{"formula": "GdBr2Cl", "sg": "C2/m, No. 12", "xc": "r2SCAN+rVV10", "formation energy [eV/atom]": -2.3}
{"formula": "CaCo3Si2 (calcium cobalt silicide)", "sg": "Imma, No. 74", "xc": "DFT (r2SCAN)", "formation energy [eV/atom]": -0.4}
{"formula": "ordered ZnSe0.25S0.25Te0.5", "sg": "I-4, No. 82", "xc": "SG4", "formation energy [eV/atom]": -0.5}
{"formula": "Ba2PdO4 (barium palladium oxide)", "sg": "Cmmm, No. 65", "xc": "hybrid DFT (HSE06)", "formation energy [eV/atom]": -1.6}
{"formula": "LiNiCoO4 (lithium nickel cobalt oxide)", "sg": "Imma, No. 74", "xc": "DFT (r2SCAN)", "formation energy [eV/atom]": -1.5}
{"formula": "Sc2Au3P4", "sg": "P-1", "xc": "r2SCAN+rVV10", "formation energy [eV/atom]": -0.7}
{"formula": "RbCrSe2", "sg": "C2/c", "xc": "PET-OMat-S (machine-learned potential)", "remark": "doubtful: it relaxed to a cell whose proportions differ from the given one's by over 8%", "formation energy [eV/atom]": -0.8}
{"formula": "KCoGaF6 (potassium cobalt gallium fluoride)", "sg": "P312, No. 149", "xc": "DFT-PBEsol", "formation energy [eV/atom]": -2.4}
{"formula": "ordered PbGe0.5Si3.5", "sg": "Imm2, No. 44", "xc": "hybrid DFT (HSE06)", "remark": "doubtful: it includes the strain energy of another functional's geometry", "formation energy [eV/atom]": 0.2}
{"formula": "SrCaSe6", "sg": "P-4", "xc": "DFT (r2SCAN)", "formation energy [eV/atom]": -1.1}
{"formula": "In2Al5Sb4As3", "sg": "R3m, No. 160", "xc": "DFT (LDA)", "formation energy [eV/atom]": -0.2}
{"formula": "LaMg4Ir intermetallic", "sg": "Pmma, No. 51", "xc": "DFT (r2SCAN)", "formation energy [eV/atom]": -0.3}
{"formula": "CaAcAsTe", "sg": "R3m, No. 160", "xc": "r2SCAN+rVV10", "formation energy [eV/atom]": -1.8}
{"formula": "CsTl2TiBr6 (cesium thallium titanium bromide)", "sg": "C2/m, No. 12", "xc": "r2SCAN+U+rVV10", "formation energy [eV/atom]": -1.3}
{"formula": "Cs2S2O6", "sg": "P63mc", "xc": "DFT (r2SCAN)", "formation energy [eV/atom]": -1.8}
{"formula": "TlGaTe2", "sg": "I4/mcm", "xc": "rev-vdW-DF2", "formation energy [eV/atom]": -0.4}